Simulation summary

DFT (PBEsol) predicts that monoclinic Ni3Te4 [C2/m, monoclinic] has a conventional cell volume of 272.6 Å³ and a number of atoms in the cell of 14.

r2SCAN+rVV10 predicts that cubic (NH4)2WCl6 [Fm-3m, cubic] has a unit cell volume of 941.8 Å³, a number of formula units Z of 4 and a volume per atom of 13.85 Å³.

r2SCAN meta-GGA predicts that tetragonal SrAuSi3 [I4mm, tetragonal] has a conventional cell volume (Z = 2) of 194.0 Å³.

r2SCAN meta-GGA gives trigonal Nd2H2SeS [P-3m1, trigonal] a unit cell volume of 106.6 Å³ and a number of atoms in the cell of 6.

DFT (PBEsol) gives orthorhombic Ca2ZnAs2 [Cmc2_1, orthorhombic] a cell volume V (Z = 4) of 460.2 Å³.

PET-OMat-S (machine-learned potential) predicts that bismuth-IV [Cmce, orthorhombic] has a unit-cell volume (16 atoms) of 517.9 Å³.

PET-OMat-S (machine-learned potential) gives monoclinic ordered Ge0.25Si0.75O2 [C2/m, monoclinic] a volume of the conventional unit cell of 202.8 Å³ and a number of atoms in the cell of 24.

PET-OMat-S (machine-learned potential) predicts that orthorhombic SrCaPb [Pnma, orthorhombic] has a unit cell volume (12 atoms) of 437.0 Å³.

HSE06 hybrid DFT gives kyanite (Al2SiO5) [P-1, triclinic] a cell volume V of 293.4 Å³ and a number of atoms in the cell of 32.

r2SCAN meta-GGA predicts that Er8Os5Cu3 [P4/mmm] has a unit cell volume (16 atoms) of 308.0 Å³.

OFR2 predicts that cubic PuGe3 [Pm-3m, cubic] (remark: not the ground state) has a unit-cell volume of 74.13 Å³ and a number of formula units Z of 1.

r2SCAN meta-GGA gives MgCd3SeTe3 [P3m1] a volume of the conventional unit cell of 266.0 Å³, a number of formula units Z of 1 and a volume per atom of 33.25 Å³.

PET-OMAD-S (machine-learned potential) gives cubic ordered Al0.25Ga0.75N [P-43m, cubic] a cell volume of 89.23 Å³, a number of atoms in the cell of 8 and a volume per atom of 11.15 Å³.

r2SCAN meta-GGA predicts that orthorhombic ordered Sr0.5Ca0.5Ag [Amm2, orthorhombic] has a cell volume (8 atoms) of 233.7 Å³.

RPBE predicts that B2 CoFe [Pm-3m] has a unit cell volume of 23.74 Å³ and a number of atoms in the cell of 2.

r2SCAN+SOC gives cubic TiRh7 [Fm-3m, cubic] a unit cell volume of 441.9 Å³ and a number of formula units Z of 4.

r2SCAN meta-GGA gives hexagonal Ti3Hf [P6_3/mmc, hexagonal] a volume of the conventional unit cell of 148.5 Å³ and a number of formula units Z of 2.

DFT (PBEsol) predicts that rhombohedral ordered GeS0.25Te0.75 [R3m, rhombohedral] has a cell volume V (hexagonal axes, 24 atoms) of 598.7 Å³ and a volume per atom of 24.94 Å³.

rev-vdW-DF2 predicts that orthorhombic ordered Mg0.5Zn0.5GeO2 [Pmm2, orthorhombic] has a unit-cell volume (8 atoms) of 95.60 Å³.

r2SCAN meta-GGA predicts that orthorhombic HfCu2Zn5 [Immm, orthorhombic] has a conventional cell volume of 229.4 Å³ and a number of formula units Z of 2.

r2SCAN meta-GGA gives rhombohedral GaAl4PAs4 [R3m, rhombohedral] a unit-cell volume (hexagonal axes) of 671.1 Å³, a number of formula units Z of 3 and a volume per atom of 22.37 Å³.

r2SCAN meta-GGA predicts that monoclinic FePt3 [C2/m, monoclinic] has a volume of the unit cell of 117.6 Å³ and a number of atoms in the cell of 8.

MACE-MPA-0 (machine-learned potential) predicts that tetragonal SrAu2O4 [I4_1/a, tetragonal] has a cell volume (Z = 4) of 410.3 Å³.

r2SCAN meta-GGA gives triclinic LaB2O4Br [P-1, triclinic] a volume of the conventional unit cell of 225.9 Å³ and a number of atoms in the cell of 16.